Task: estimate the rigid-ion Morse (force field) result for O4SiSn (P6_3) (remark: doubtful).
Answer: unit cell volume 270.4 Å³ and number of formula units Z 2

Q: What does MACE-MPA-0 (machine-learned potential) give for CuPt-ordered As2GaIn (R3m)?
A: The unit cell volume (hexagonal axes) is 321.9 Å³, the number of formula units Z is 3 and the volume per atom is 26.83 Å³.